Calculated properties

Calculations on tetragonal BaGeP2 [I-42d, #122] with DFT (PBEsol) yield a conventional cell volume (Z = 4) of 401.3 Å³ and a volume per atom of 25.08 Å³.
With rev-vdW-DF2, we obtain for PbGeO2 [Cm] a cell volume V of 280.6 Å³ and a number of atoms in the cell of 16.
With PET-OMat-S (machine-learned potential), we obtain for B2 YZn [Pm-3m, #221] a conventional cell volume (2 atoms) of 45.84 Å³ and a volume per atom of 22.92 Å³.
Calculations on monoclinic MgMn3TiO8 [C2/m, #12] with r2SCAN+U yield a volume of the conventional unit cell of 304.2 Å³ and a number of atoms in the cell of 26.